Simulation summary

HSE06 with spin–orbit coupling predicts that electrons in ZrSnO4 in I41/a has a Seebeck coefficient at 600 K (doping 1e+18 per cm³) of -496 μV/K, a Seebeck coefficient at 600 K (doping 1e+19 per cm³) of -301 μV/K, a Seebeck coefficient at 600 K (doping 1e+20 per cm³) of -128 μV/K and a Seebeck coefficient at 600 K (doping 1e+21 per cm³) of -68 μV/K.
r2SCAN with spin–orbit coupling predicts that holes in HgZnSe2 in Pmn21 (remark: The undoped crystal's own electrons and holes change the coefficient by 10 μV/K or more up to 10¹⁸ per cm³ at 600 K and up to 10¹⁹ at 900 K, and the second set's often at heavier doping and lower temperature too. Those values, of which some even have their sign reversed, hang on the gap, and on giving electrons and holes the same relaxation time. r2SCAN usually makes a gap too narrow. HSE06 gives these bands a gap of 0.81 eV) has a Seebeck coefficient at 600 K (doping 1e+18 per cm³) of 153 μV/K, a Seebeck coefficient at 600 K (doping 1e+19 per cm³) of 328 μV/K, a Seebeck coefficient at 600 K (doping 1e+20 per cm³) of 164 μV/K and a Seebeck coefficient at 600 K (doping 1e+21 per cm³) of 68 μV/K.
r2SCAN with spin–orbit coupling predicts that p-type carriers in LaTa$_3$O$_9$ in P2$_1$/m has a Seebeck coefficient at 600 K (doping 1e+18 per cm³) of 825 μV/K, a Seebeck coefficient at 600 K (doping 1e+19 per cm³) of 627 μV/K, a Seebeck coefficient at 600 K (doping 1e+20 per cm³) of 429 μV/K and a Seebeck coefficient at 600 K (doping 1e+21 per cm³) of 234 μV/K.
r2SCAN with spin–orbit coupling gives n-type carriers in LaPt$_2$B in P6$_2$22 (remark: The undoped crystal's own electrons and holes change the coefficient by 10 μV/K or more up to 10²¹ per cm³ at 300 K, up to 10²¹ at 600 K and up to 10²¹ at 900 K, and the second set's often at heavier doping and lower temperature too. Those values hang on the overlap, and on giving electrons and holes the same relaxation time. r2SCAN can close a real gap. HSE06 gives these bands no gap) a Seebeck coefficient at 600 K (doping 1e+18 per cm³) of -1 μV/K, a Seebeck coefficient at 600 K (doping 1e+19 per cm³) of -1 μV/K, a Seebeck coefficient at 600 K (doping 1e+20 per cm³) of -2 μV/K and a Seebeck coefficient at 600 K (doping 1e+21 per cm³) of -4 μV/K.
r2SCAN with spin–orbit coupling predicts that n-type carriers in cobaltite (cobalt arsenide sulfide) (remark: The undoped crystal's own electrons and holes change the coefficient by 10 μV/K or more up to 10¹⁹ per cm³ at 900 K, and the second set's often at heavier doping and lower temperature too. Those values hang on the gap, and on giving electrons and holes the same relaxation time. r2SCAN usually makes a gap too narrow. HSE06 gives these bands a gap of 1.73 eV) has a Seebeck coefficient at 600 K (doping 1e+18 per cm³) of -796 μV/K, a Seebeck coefficient at 600 K (doping 1e+19 per cm³) of -598 μV/K, a Seebeck coefficient at 600 K (doping 1e+20 per cm³) of -401 μV/K and a Seebeck coefficient at 600 K (doping 1e+21 per cm³) of -209 μV/K.
r2SCAN with spin–orbit coupling predicts that holes in Li2Nb4O11 in C2/m (remark: The holes are so heavy that they may hop rather than move in bands, which the calculation assumes) has a Seebeck coefficient at 600 K (doping 1e+18 per cm³) of 773 μV/K, a Seebeck coefficient at 600 K (doping 1e+19 per cm³) of 574 μV/K, a Seebeck coefficient at 600 K (doping 1e+20 per cm³) of 375 μV/K and a Seebeck coefficient at 600 K (doping 1e+21 per cm³) of 172 μV/K.
HSE06 with spin–orbit coupling predicts that p-type carriers in orthorhombic CZSiS has a Seebeck coefficient at 600 K (doping 1e+18 per cm³) of 625 μV/K, a Seebeck coefficient at 600 K (doping 1e+19 per cm³) of 428 μV/K, a Seebeck coefficient at 600 K (doping 1e+20 per cm³) of 242 μV/K and a Seebeck coefficient at 600 K (doping 1e+21 per cm³) of 114 μV/K.
r2SCAN with spin–orbit coupling gives p-type carriers in rucklidgeite (PbBi$_2$Te$_4$) (remark: The undoped crystal's own electrons and holes change the coefficient by 10 μV/K or more up to 10¹⁹ per cm³ at 300 K, up to 10²⁰ at 600 K and up to 10²⁰ at 900 K, and the second set's often at heavier doping and lower temperature too. Those values hang on the gap, and on giving electrons and holes the same relaxation time. r2SCAN usually makes a gap too narrow. HSE06 gives these bands a gap of 0.11 eV) a Seebeck coefficient at 600 K (doping 1e+18 per cm³) of 60 μV/K, a Seebeck coefficient at 600 K (doping 1e+19 per cm³) of 132 μV/K and a Seebeck coefficient at 600 K (doping 1e+20 per cm³) of 190 μV/K.